When V<sub>Ti</sub> in Ba<sub>2</sub>TiS<sub>4</sub> (P2<sub>1</sub>/m) (under the most favorable growth conditions for the defect) is calculated with r²SCAN+rVV10 with HSE06 band edges, the formation energy E<sub>f</sub> of the defect with charge +2 for a Fermi level at the top of the valence band is -1.05 eV, the formation energy E<sub>f</sub> of the defect with charge +1 for a Fermi level at the top of the valence band is 0.36 eV, the formation energy E<sub>f</sub> of the defect with charge 0 for a Fermi level at the top of the valence band is 1.53 eV, the formation energy E<sub>f</sub> of the defect with charge -1 for a Fermi level at the top of the valence band is 3.78 eV, the formation energy E<sub>f</sub> of the defect with charge -2 for a Fermi level at the top of the valence band is 5.38 eV and the formation energy E<sub>f</sub> of the defect with charge -4 for a Fermi level at the top of the valence band is 11.53 eV. We ran r²SCAN with HSE06 band edges on Sn<sub>Bi</sub> in AgBiSCl<sub>2</sub> (Cmcm) (under the most favorable growth conditions for the defect) and found that its formation energy E<sub>f</sub> of the defect with charge 0 for a Fermi level at the top of the valence band is 1.15 eV and its formation energy E<sub>f</sub> of the defect with charge -1 for a Fermi level at the top of the valence band is 1.16 eV. We ran r²SCAN with HSE06 band edges on V<sub>Mg</sub> in Ca<sub>2</sub>Mg<sub>2</sub>GeSi (P4mm) (under the most favorable growth conditions for the defect) and found that its formation energy E<sub>f</sub> of the defect with charge 0 for a Fermi level at the top of the valence band is 1.76 eV, its formation energy E<sub>f</sub> of the defect with charge -1 for a Fermi level at the top of the valence band is 1.77 eV and its formation energy E<sub>f</sub> of the defect with charge -2 for a Fermi level at the top of the valence band is 1.82 eV. We ran r²SCAN+rVV10 with HSE06 band edges on V<sub>O</sub> in Te<sub>2</sub>O<sub>3</sub>F<sub>2</sub> (P-1) (Wyckoff position 2i (0.39, 0.15, 0.07), at the chemical potential limit that most favours the defect) (remark: further charges may be stable) and found that its formation energy E<sub>f</sub> of the defect with charge +2 for a Fermi level at the top of the valence band is -3.16 eV, its formation energy E<sub>f</sub> of the defect with charge +1 for a Fermi level at the top of the valence band is -0.34 eV, its formation energy E<sub>f</sub> of the defect with charge 0 for a Fermi level at the top of the valence band is 1.28 eV, its formation energy E<sub>f</sub> of the defect with charge -1 for a Fermi level at the top of the valence band is 5.04 eV and its formation energy E<sub>f</sub> of the defect with charge -2 for a Fermi level at the top of the valence band is 7.96 eV. We ran r²SCAN with HSE06 band edges on V<sub>O</sub> in C-type lanthanum oxide (under the most favorable growth conditions for the defect) and found that its formation energy E<sub>f</sub> of the defect with charge +2 for a Fermi level at the top of the valence band is -6.58 eV, its formation energy E<sub>f</sub> of the defect with charge +1 for a Fermi level at the top of the valence band is -3.62 eV, its formation energy E<sub>f</sub> of the defect with charge 0 for a Fermi level at the top of the valence band is 0.52 eV and its formation energy E<sub>f</sub> of the defect with charge -1 for a Fermi level at the top of the valence band is 4.94 eV. When O<sub>Te</sub> in rock-salt lead telluride (Fm-3m) (under the most favorable growth conditions for the defect) is calculated with r²SCAN+rVV10 with HSE06 band edges, the formation energy E<sub>f</sub> of the defect with charge +2 for a Fermi level at the top of the valence band is 1.79 eV, the formation energy E<sub>f</sub> of the defect with charge 0 for a Fermi level at the top of the valence band is 0.98 eV, the formation energy E<sub>f</sub> of the defect with charge -1 for a Fermi level at the top of the valence band is 2.22 eV and the formation energy E<sub>f</sub> of the defect with charge -2 for a Fermi level at the top of the valence band is 3.02 eV. We ran r²SCAN with HSE06 band edges on F<sub>Se</sub> in Sc<sub>2</sub>Se<sub>2</sub>S (C2/m) (under the most favorable growth conditions for the defect) and found that its formation energy E<sub>f</sub> of the defect with charge +1 for a Fermi level at the top of the valence band is -0.26 eV and its formation energy E<sub>f</sub> of the defect with charge 0 for a Fermi level at the top of the valence band is 1.25 eV. When S<sub>F</sub> in KBi<sub>4</sub>F<sub>13</sub> (I-4) (8g position, fractional coordinates 0.12, 0.77, 0.28, growth environment where the defect forms most readily) is calculated with r²SCAN with HSE06 band edges (remark: further charges may be stable), the formation energy E<sub>f</sub> of the defect with charge +3 for a Fermi level at the top of the valence band is -5.98 eV, the formation energy E<sub>f</sub> of the defect with charge +2 for a Fermi level at the top of the valence band is -2.73 eV, the formation energy E<sub>f</sub> of the defect with charge 0 for a Fermi level at the top of the valence band is 2.27 eV and the formation energy E<sub>f</sub> of the defect with charge -1 for a Fermi level at the top of the valence band is 4.92 eV. When C<sub>Sb</sub> in Tb<sub>3</sub>Cu<sub>3</sub>Sb<sub>4</sub> (I-43d) (under the most favorable growth conditions for the defect) is calculated with r²SCAN with HSE06 band edges, the formation energy E<sub>f</sub> of the defect with charge +1 for a Fermi level at the top of the valence band is 4.52 eV, the formation energy E<sub>f</sub> of the defect with charge 0 for a Fermi level at the top of the valence band is 4.38 eV and the formation energy E<sub>f</sub> of the defect with charge -1 for a Fermi level at the top of the valence band is 4.74 eV. We ran r²SCAN with HSE06 band edges on Zr on Y's site in SrY2O4 (Cmcm) (in the growth that favours it most) (remark: further charges may be stable) and found that its formation energy E<sub>f</sub> of the defect with charge +1 for a Fermi level at the top of the valence band is -3.75 eV and its formation energy E<sub>f</sub> of the defect with charge 0 for a Fermi level at the top of the valence band is 0.32 eV. When V<sub>Cu</sub> in CuGaOS (P2<sub>1</sub>/c) (under the most favorable growth conditions for the defect) is calculated with r²SCAN with HSE06 band edges, the formation energy E<sub>f</sub> of the defect with charge 0 for a Fermi level at the top of the valence band is 0.71 eV and the formation energy E<sub>f</sub> of the defect with charge -1 for a Fermi level at the top of the valence band is 0.84 eV. When H<sub>i</sub> in SrZr<sub>6</sub>O<sub>2</sub>F<sub>22</sub> (P6<sub>3</sub>mc) (under the most favorable growth conditions for the defect) is calculated with r²SCAN with HSE06 band edges (remark: The perfect crystal gains by a distortion that a defect or a carrier set off in another calculation, so it is probably unstable at 0 K, and these numbers are for the undistorted form), the formation energy E<sub>f</sub> of the defect with charge +1 for a Fermi level at the top of the valence band is -3.69 eV and the formation energy E<sub>f</sub> of the defect with charge -1 for a Fermi level at the top of the valence band is 6.94 eV.